As measured, ZrV2 (Fd-3m) has a density of 6.4 g/cm³.
Task: estimate the r2SCAN meta-GGA result for cubic Laves phase ZrV2 (NM calculation).
Answer: ρ 6.51 g/cm³, cohesive energy 4.90 eV per atom and density of states at the Fermi level 1.991 per eV per atom

Task: estimate the r2SCAN+rVV10 result for Ge3S5 (P21/c, no. 14).
Answer: mean atomic volume 24.0 Å³ per atom

Q: What does r2SCAN meta-GGA give for KAg2BiCl6 (R-3, no. 148)?
A: The softest optical mode frequency at q = 0 (negative if unstable) is 34.22 cm⁻¹, the average high-frequency dielectric constant is 3.070, the long-wavelength index of refraction (isotropic average) is 1.752 and the extraordinary minus ordinary refractive index is -0.250.

Q: What does DFT (PBEsol) give for Fe4PdAl2 (R-3m, no. 166) (under 2 GPa)?
A: The mean atomic volume is 12.0 Å³ per atom.

Q: What does DFT-LDA give for the (11-20) face of CsTlTe (P3m1, no. 156) (film thickness 7.5 Å)?
A: The CBM depth below vacuum is 2.53 eV.

Task: estimate the r2SCAN meta-GGA result for Y2O2(O2) (C2/m) (at 300 K).
Answer: phonon thermal conductivity along the a axis 18 W m⁻¹ K⁻¹, lattice thermal conductivity along [010] 18 W m⁻¹ K⁻¹ and lattice thermal conductivity κl in the c direction 16 W m⁻¹ K⁻¹

Task: estimate the r2SCAN meta-GGA result for NaAgCl6 (R-3).
Answer: electron effective mass 2.52 m_e

Q: What does r2SCAN meta-GGA give for EuClF (P4/nmm, no. 129)?
A: The effective mass of electrons in the (001) plane is 0.48 m_e and the electron effective mass along [001] is 0.62 m_e.

Task: estimate the r2SCAN+rVV10 result for a disordered solid solution of PtSe1.257S0.743 (P-3m1, no. 164).
Answer: mean atomic volume 20.4 Å³ per atom

Q: What does HSE06, on the structure from r2SCAN+rVV10 give for RbLi2ErCl6 (P312, no. 149)?
A: The high-frequency dielectric constant (HSE06) is 2.42.

Q: What does r2SCAN+rVV10 with HSE06 band edges give for As vacancy in MgIn2SnAs4 (I-42m) (remark: further charges may be stable)?
A: The ZPL (h⁺ capture at q = -1) is 0.68 eV, the lattice relaxation energy for hole capture by the -1 charge state is 0.24 eV, the mean phonon energy Eph for capture of a hole by the -1 charge state is 12 meV, the Huang–Rhys factor (lower bound) for hole capture in the -1 charge state is 19.3, the ΔEb (classical, nonradiative hole capture, q = -1) is 0.21 eV and the Eem (radiative h⁺ capture, initial charge -1) is 0.44 eV.

Task: estimate the r2SCAN meta-GGA result for LaIrF7 (P21/c, no. 14).
Answer: single-crystal elastic constant C46 -19.8 GPa

Q: What does r2SCAN+U give for BaCo3O6 (C2/m) (at 300 K)?
A: The median speed of heat-carrying phonons along the lowest-κ direction is 3.0 km s⁻¹ and the median τ of heat-carrying phonons along the direction of lowest κ is 21 ps.

Q: What does r2SCAN+rVV10 give for EuYAuTe3 (Cmcm, no. 63)?
A: The ΔE_hull is 14 meV per atom, the cohesive energy is 4.37 eV per atom, the ρ is 7.72 g/cm³ and the spin-orbit-corrected formation energy per atom is -1.348 eV per atom.

Q: What does r2SCAN meta-GGA give for Ag2InSn (Amm2, no. 38)?
A: The softest optical mode frequency at q = 0 (negative if unstable) is 49.31 cm⁻¹.

Q: What does r2SCAN meta-GGA give for CuGaAlO4 (P4122, no. 91)?
A: The specific heat cv at 298 K is 0.563 kJ/(kg K).

Q: What does r2SCAN meta-GGA give for the (10-10) face of HfRhGa (P-62m, no. 189) (top layer half a plane of HfRhGa, then Ga)?
A: The γ_surf is 2.09 J/m2.

Measurements on Ti4O7 (β) find a formation enthalpy of -3404.5 kJ/mol, or -3.2078 eV/atom (298 K).
Q: What does r2SCAN+U give for Ti4O7 (P1, no. 1)?
A: The formation energy is -3.24 eV per atom.

Q: What does r2SCAN+rVV10 give for Fr2N2Br (C2/m, no. 12)?
A: The avg. Bader charge (Fr) is 0.83 e, the avg. Bader charge (N) is -0.41 e and the avg. Bader charge (Br) is -0.83 e.

Q: What does r2SCAN with HSE06 band edges give for Ge-site Al (Al_Ge) in BaGeF6 (R-3m, no. 166) (remark: further charges may be stable)?
A: The number of unpaired spins in charge state 0 is 1 and the number of unpaired spins in charge state -1 is 0.00.

Q: What does r2SCAN meta-GGA give for La2PtO5 (C2/c, no. 15)?
A: The formation energy is -2.56 eV per atom.

Task: estimate the r2SCAN meta-GGA result for Sr3Ga2Ge3 (Cmcm, no. 63).
Answer: worst-axis resistivity scaling figure of merit ρ0 × λ 113 ×10⁻¹⁶ Ω m²

Task: estimate the r2SCAN+rVV10 result for GeSi8 (P21/m).
Answer: formation energy 0.04 eV per atom

Q: What does r2SCAN meta-GGA give for Er2S3 (Pnma, no. 62) (temperature: 600 K)?
A: The phonon thermal conductivity along the a axis is 1.5 W m⁻¹ K⁻¹, the lattice thermal conductivity along [010] is 2.2 W m⁻¹ K⁻¹ and the lattice thermal conductivity κl in the c direction is 1.5 W m⁻¹ K⁻¹.